DFT results

We ran r²SCAN on tetragonal Ce1 Cu1 O1 Se1 in #129 and found that its unit-cell volume (Z = 2) is 141.6 Å³ and its volume per atom is 17.70 Å³.
We ran SevenNet-l3i5 (machine-learned potential) on ZnBH5 in C2/c (remark: doubtful: it relaxed to a cell whose proportions differ from the given one's by over 8%) and found that its unit-cell volume is 225.1 Å³, its number of formula units Z is 4 and its volume per atom is 8.040 Å³.
We ran AM05 on hexagonal B1 C1 Na1 in #187 and found that its unit-cell volume (3 atoms) is 28.51 Å³.
When trigonal Ga3 Ni2 in #164 is calculated with PBE, the unit-cell volume (Z = 1) is 70.79 Å³.
We ran SevenNet-0 (machine-learned potential) on tetragonal Ca4 O5 Sn1 in #79 and found that its unit-cell volume is 294.3 Å³, its number of atoms in the cell is 20 and its volume per atom is 14.71 Å³.
When trigonal Au1 Nb1 Ti1 in #164 is calculated with HSE06, the unit-cell volume is 100.9 Å³ and the number of formula units Z is 2.
When Mg2MnPBr3 in P-3m1 is calculated with r2SCAN+rVV10, the unit-cell volume (Z = 2) is 327.7 Å³.
When monoclinic Ag1 S4 Sn2 Y1 in #10 is calculated with r²SCAN, the unit-cell volume (8 atoms) is 184.9 Å³.
When Sc2TiTe4 in C2/m is calculated with r2SCAN+rVV10, the unit-cell volume is 385.8 Å³, the number of atoms in the cell is 14 and the volume per atom is 27.56 Å³.
We ran r²SCAN on orthorhombic Cd1 Cs1 Lu1 Te3 in #63 and found that its unit-cell volume is 900.5 Å³, its number of atoms in the cell is 24 and its volume per atom is 37.52 Å³.
We ran MEAM (force field) on rhombohedral Co2 Pd3 in #166 and found that its unit-cell volume (hexagonal axes) is 200.8 Å³ and its number of formula units Z is 3.
We ran r2SCAN+rVV10 on monoclinic Ag2 Te3 in #15 and found that its unit-cell volume (Z = 4) is 546.6 Å³.
We ran HSE06 on monoclinic C2 Cr1 N4 Nb4 V1 in #8 and found that its unit-cell volume (24 atoms) is 240.9 Å³.
We ran r2SCAN-L on rhombohedral Be1 Hg1 Mg2 S4 in #160 and found that its unit-cell volume (hexagonal axes, Z = 3) is 507.8 Å³.
When triclinic Al1 O5 S1 Sb1 Zn2 in #1 is calculated with r²SCAN, the unit-cell volume (Z = 1) is 118.6 Å³.
When AgIn2SbSe2 in I-4m2 is calculated with r²SCAN, the unit-cell volume (12 atoms) is 365.5 Å³.
We ran r²SCAN on B31 nickel monosilicide and found that its unit-cell volume (Z = 4) is 95.18 Å³ and its volume per atom is 11.90 Å³.
We ran PBEsol on cubic Na2Te (sodium telluride) in #225 and found that its unit-cell volume is 379.1 Å³ and its number of formula units Z is 4.
When SrPd2Pt2Ag in Imm2 is calculated with HSEsol, the unit-cell volume (12 atoms) is 214.7 Å³.
When orthorhombic Mn1 O3 Sr2 in #29 is calculated with r2SCANh, the unit-cell volume is 377.5 Å³, the number of formula units Z is 4 and the volume per atom is 15.73 Å³.
When Cs2SrMgBi2 in P-4m2 is calculated with HSE06, the unit-cell volume (6 atoms) is 266.6 Å³.
When monoclinic Ba1 Cd2 K2 Te4 in #12 is calculated with r²SCAN, the unit-cell volume (18 atoms) is 713.4 Å³.
When rhombohedral Al2 O6 Rb1 Ta1 in #148 is calculated with r²SCAN, the unit-cell volume (hexagonal axes) is 450.3 Å³ and the number of atoms in the cell is 30.
We ran PBEsol on tetragonal H1 Mg3 Rh4 Tl2 in #139 and found that its unit-cell volume (20 atoms) is 309.2 Å³.